Calculations on Ba$_4$ZnO (Cmcm, #63) with r2SCAN meta-GGA yield a conventional cell volume of 1078 Å³ and a number of formula units Z of 4.
Calculations on Ba$_3$Zn (Pnma, #62) with r2SCAN meta-GGA yield a conventional cell volume of 810.4 Å³ and a number of atoms in the cell of 16.